Calculated properties

HfRh5Zn4 (P4/mmm, No. 123) / r2SCAN / energy above hull: 63 meV/atom / cohesive energy: 4.54 eV/atom / states at Fermi level: 0.37 per eV per atom / unenhanced Sommerfeld coefficient: 8.6 mJ/(mol K²) / density: 11.24 g/cm³ / formation energy with spin-orbit coupling: -0.594 eV/atom
Li4Ca5Pt4 (I4/m, No. 87) / r2SCAN / energy above hull: 19 meV/atom / cohesive energy: 3.73 eV/atom / states at Fermi level: 0.40 per eV per atom / unenhanced Sommerfeld coefficient: 12.2 mJ/(mol K²) / density: 6.08 g/cm³ / formation energy with spin-orbit coupling: -0.652 eV/atom
Ti2RhIr (Cmcm, No. 63) / r2SCAN / energy above hull: 0.0 meV/atom / cohesive energy: 6.38 eV/atom / states at Fermi level: 0.42 per eV per atom / unenhanced Sommerfeld coefficient: 3.92 mJ/(mol K²) / density: 10.64 g/cm³ / formation energy with spin-orbit coupling: -0.891 eV/atom
NaAlSi (P4/nmm) / r2SCAN / energy above hull: 0.0 meV/atom / cohesive energy: 3.26 eV/atom / states at Fermi level: 0.13 per eV per atom / unenhanced Sommerfeld coefficient: 0.90 mJ/(mol K²) / density: 2.10 g/cm³ [expt.: Sommerfeld coefficient = 2.169 mJ/(mol K²) (heat capacity)]
CaMgZnGa2 (I-4m2, No. 119) / r2SCAN / energy above hull: 31 meV/atom / cohesive energy: 2.57 eV/atom / states at Fermi level: 0.43 per eV per atom / unenhanced Sommerfeld coefficient: 5.10 mJ/(mol K²) / density: 4.37 g/cm³
Zr6Bi2P (P-62m) / r2SCAN / energy above hull: 0.0 meV/atom / cohesive energy: 5.38 eV/atom / states at Fermi level: 0.71 per eV per atom / unenhanced Sommerfeld coefficient: 15.12 mJ/(mol K²) / density: 8.31 g/cm³ / formation energy with spin-orbit coupling: -0.681 eV/atom
La6FeCu2 (P21/c, No. 14) / r2SCAN / energy above hull: 127 meV/atom / cohesive energy: 3.95 eV/atom / states at Fermi level: 1.03 per eV per atom / unenhanced Sommerfeld coefficient: 21.96 mJ/(mol K²) / density: 6.28 g/cm³
SrScIn (P4/nmm, No. 129) / r2SCAN / energy above hull: 21 meV/atom / cohesive energy: 3.17 eV/atom / states at Fermi level: 0.13 per eV per atom / unenhanced Sommerfeld coefficient: 0.93 mJ/(mol K²) / density: 4.23 g/cm³
Mg12In5Bi2 (C2/m) / r2SCAN / energy above hull: 108 meV/atom / cohesive energy: 2.03 eV/atom / states at Fermi level: 0.39 per eV per atom / unenhanced Sommerfeld coefficient: 17.3 mJ/(mol K²) / density: 4.60 g/cm³ / formation energy with spin-orbit coupling: -0.071 eV/atom
ZrTi3Ni2 (C2/m, No. 12) / r2SCAN / energy above hull: 83 meV/atom / cohesive energy: 5.05 eV/atom / states at Fermi level: 0.81 per eV per atom / unenhanced Sommerfeld coefficient: 11.52 mJ/(mol K²) / density: 6.24 g/cm³
La2Ni4BiAs3 (P-4m2, No. 115) / r2SCAN / energy above hull: 87 meV/atom / cohesive energy: 4.49 eV/atom / states at Fermi level: 0.47 per eV per atom / unenhanced Sommerfeld coefficient: 11.2 mJ/(mol K²) / density: 8.61 g/cm³ / formation energy with spin-orbit coupling: -0.738 eV/atom
V12WSn3 (Pmmm) / r2SCAN / energy above hull: 32 meV/atom / cohesive energy: 4.70 eV/atom / states at Fermi level: 1.04 per eV per atom / unenhanced Sommerfeld coefficient: 39.2 mJ/(mol K²) / density: 8.04 g/cm³ / formation energy with spin-orbit coupling: -0.089 eV/atom